Simulation summary

Mg2Mo3O8 in P63mc, no. 186
functional: r2SCAN+U
thermal pressure at 300 K (a): 3.2 MPa/K
thermal pressure at 300 K (b): 3.2 MPa/K
thermal pressure at 300 K (c): 2.6 MPa/K

Nb5N6 in P63/mcm
functional: r2SCAN
thermal pressure at 300 K (a): 5.0 MPa/K
thermal pressure at 300 K (b): 5.0 MPa/K
thermal pressure at 300 K (c): 5.4 MPa/K

tetragonal barium tungsten oxide
functional: r2SCAN
thermal pressure at 300 K (a): 1.9 MPa/K
thermal pressure at 300 K (b): 1.9 MPa/K
thermal pressure at 300 K (c): 2.4 MPa/K